Formula & Space group & Theory & Bulk modulus B$_0$ [GPa] \\
\hline
Al$_3$CrZr$_2$ & P6$_3$/mmc & r2SCAN meta-GGA & 116 \\
Cu$_3$Ge (copper germanide) & Pm$\bar{3}$m & DFT-LDA & 162 \\
LiSi$_3$N$_4$ & Pbcn & r2SCAN meta-GGA & 161 \\
Pt$_2$RuCoLa$_8$ & P2/m & r2SCAN meta-GGA & 23 \\
Al$_4$CuCo$_3$ & P4/mmm & r2SCAN meta-GGA & 165 \\
sinoite (disilicon dinitride oxide) & - & vdW-DF3-opt2 & 114 \\
ZnGa$_2$In & R$\bar{3}$m & GGA-PBEsol & 56 \\
BeMgSi$_2$P$_4$ & I$\bar{4}$ & r2SCAN meta-GGA & 89 \\
C$_{22}$H$_{32}$Te$_4$ & P$\bar{1}$ & r2SCAN+D3(BJ) & 10 \\
Sc$_2$S$_2$Se & R$\bar{3}$m & rev-vdW-DF2 & 37 \\
SnInNb$_6$ & Amm2 & r2SCAN meta-GGA & 160 \\
SnGeSb2Se5 & R3m & r2SCAN+rVV10 & 34 \\
CuMnLaGe$_2$ & I$\bar{4}$m2 & r2SCAN meta-GGA & 91 \\
GeSi2Se6 & C2/c & r2SCAN meta-GGA & 23 \\
CuAu-type BiNa & - & r2SCAN+rVV10 & 34 \\
Rb$_2$TeSe$_2$ & Cmc2$_1$ & r2SCAN+rVV10 & 18 \\